Bi3 Sb1 Te6 in P21/m, V_Te center, Wyck. 2e, frac. coords 0.75 0.25 0.22, defect's lowest-energy growth limit / r2SCAN+rVV10 with HSE06 band edges (remark: further charges may be stable) / formation energy with Fermi level in mid gap: 0.73 eV
X1-La2SiO5, Mg_La center, Wyck. 4e, frac. coords 0.01 0.12 0.23, defect's lowest-energy growth limit / r2SCAN with HSE06 band edges (remark: further charges may be stable) / formation energy with Fermi level in mid gap: 0.75 eV
2H-CuInO2, O_i center, at the allowed chemical potentials that minimize its formation energy / r2SCAN with HSE06 band edges / formation energy with Fermi level in mid gap: 0.83 eV
Mg1 Se1 Te1 Zn1 in R3m, Li_Zn center, at the allowed chemical potentials that minimize its formation energy / r2SCAN+rVV10 with HSE06 band edges / formation energy with Fermi level in mid gap: 0.01 eV
Ba2SrWO6 (barium strontium tungsten oxide) in C2/m, V_O center, lattice site 8j, frac. coords. 0.04 0.27 0.32, grown under conditions where the defect forms most readily / r2SCAN with HSE06 band edges (remark: further charges may be stable) / formation energy with Fermi level in mid gap: -1.55 eV
AgSnO(AsO4) in C2/c, O vacancy, site 8f at 0.1 0.21 0.62, in equilibrium with the phases into which the crystal would decompose / r2SCAN with HSE06 band edges (remark: further charges may be stable) / formation energy with Fermi level in mid gap: 1.45 eV
As4 Cd1 Ga4 S1 in R3m, As_S center, at the allowed chemical potentials that minimize its formation energy / r2SCAN with HSE06 band edges / formation energy with Fermi level in mid gap: 0.37 eV
MgGaF5 (magnesium gallium fluoride) in C2221, V_Mg center, at the allowed chemical potentials that minimize its formation energy / r2SCAN with HSE06 band edges / formation energy with Fermi level in mid gap: 1.18 eV
In2 Se1 Te2 in Cc, Te_i center, at the allowed chemical potentials that minimize its formation energy / r2SCAN+rVV10 with HSE06 band edges / formation energy with Fermi level in mid gap: 1.39 eV
Al1 Cu1 S1 Se1 in I212121, F_S center, at the allowed chemical potentials that minimize its formation energy / r2SCAN with HSE06 band edges / formation energy with Fermi level in mid gap: 1.99 eV
AgAuO2 (silver gold oxide) in P21/c, C_O center, at the chemical potentials of the host's decomposition phases / r2SCAN with HSE06 band edges (remark: further charges may be stable) / formation energy with Fermi level in mid gap: 7.32 eV
TlLaGeSe4 in Pbca, Al on Ge's site, in the growth that favours it most / r2SCAN+rVV10 with HSE06 band edges / formation energy with Fermi level in mid gap: 0.15 eV